Calculated properties

crystal; space group; case; functional; result
vertical CdBr2/CdPSe3 heterostructure of monolayers; -; -; r2SCAN+rVV10; "interface binding energy 10.5 meV Å⁻²; interlayer distance d 3.56 Å; interface dipole -0.0338 eV"
EuHf(PO4)2; C2/m; -; r2SCAN; separation of the two highest valence bands in the VBM spin channel 0.00 eV
HoRhIn5; P4/mmm; -; r2SCAN; "Drude plasma frequency in the a direction 5.3 eV; Drude plasma energy ħω_p in the c direction 4.2 eV"
monoclinic LaTaO4; -; -; r2SCAN; bulk modulus B_0 140 GPa
half-Heusler TiIrAs; -; (001) plane strained biaxially by +1%, remaining dimensions unchanged; PBEsol; "E_strain 4.014 meV/atom; mean in-plane stress (negative in compression) 3.839 GPa"
LaTiO3Br; C2/m; -; r2SCAN; "average partial charge on lanthanum by Bader partitioning 2.14 e; average partial charge on titanium by Bader partitioning 2.34 e; average partial charge on oxygen by Bader partitioning -1.25 e; average partial charge on bromine by Bader partitioning -0.74 e"
La7SnTa7MoO32; P1; -; r2SCANh; theoretical bandgap energy 1.88 eV
PtPd2Tl; P4/mmm; -; r2SCAN; ΔH_f -0.16 eV per atom
FrSH; I4/m; -; r2SCAN+rVV10; "electron DOS effective mass 0.30 mₑ; conduction band effective density of states N_c at 300 K 4.2e+18 cm^-3; energy separation to the next conduction band 0.01 eV; effective mass (holes) 1.8 mₑ; DOS effective mass m*_DOS (holes) 2.1 mₑ; effective density of states for holes at T = 300 K 7.5e+19 cm^-3"
SnSbAs; P3m1; -; r2SCAN+rVV10; D(E_F) 0.53 per eV per atom
BaLa2MnS5; I4/mcm; -; r2SCAN; ΔH_f -2.22 eV per atom
OsSb2; Pnnm; -; r2SCAN+rVV10; cohesive energy per atom 4.79 eV per atom
Al4Zr16CN12; P63mc; spin-restricted; r2SCAN; theoretical bandgap energy 0.00 eV
Pu3Sb; Pm-3m; Mössbauer signal from 121Sb nuclei; r2SCAN+rVV10; "Sb isomer shift relative to InSb 1.87 mm/s; e²qQ for Sb 0.00 mm/s"
Y2Pt4In3Si; P-4m2; -; r2SCAN; "R(450 nm) 45 %; R(550 nm) 49 %; R(633 nm) 58 %; R(650 nm) 58 %"
CsNaHgF6; P312; -; r2SCAN; "energy above the ground-state hull 24 meV/atom; energy of cohesion 2.79 eV per atom; mass per unit volume 4.11 g/cm^3; formation energy E_f calculated with spin–orbit coupling (SOC) -1.967 eV per atom"
YAsO4; Cmcm; -; HSE06; theoretical bandgap energy 5.87 eV
IrPd3Ga4; R3; -; r2SCAN; mean ε2 over 800–2500 nm (interband only, no Drude term) 25
Zr6Rh5Ir; Immm; -; r2SCAN; "R(450 nm) 37 %; R(550 nm) 41 %; R(633 nm) 51 %; R(650 nm) 53 %"
La2HfZrN2O4; C2; -; PBEsol; volume per atom 13.8 Å³ per atom
Sr4Bi2O; P21/m; n-type conduction; HSE06 + SOC; "S (300 K, doping 1e+18 cm⁻³) -152 μV K⁻¹; S (300 K, doping 1e+19 cm⁻³) -60 μV K⁻¹; S (300 K, doping 1e+20 cm⁻³) -28 μV K⁻¹"
Cu6GeWS8; P63mc; -; r2SCAN shifted to the HSE06 gap; "theoretical absorption onset relative to the band gap 0.02 eV; direct absorption edge (α = 10 μm⁻¹) 2.59 eV; direct optical absorption coefficient α at λ = 589 nm 1.1 per μm; theoretical maximum power conversion efficiency of a 0.5 μm thick solar cell from direct absorption 20.0 %"
Cr2SiO4; Fddd; -; r2SCAN+U; "energy above the ground-state hull 90 meV/atom; mass per unit volume 4.23 g/cm^3"
Cs2RbSnSb2; Ibam; -; r2SCAN+rVV10; D(E_F) 0.36 per eV per atom